Computed values

Crystal	Functional	Work of separation W$_{sep}$ [J/m2]	Shortest nearest-neighbour distance across the interface [Å]	Work function difference (film minus the substrate) [eV]
β-Mo$_{2}$N(001)/cubic YPt$_{3}$(100)	r²SCAN+rVV10	3.97	2.15	-1.56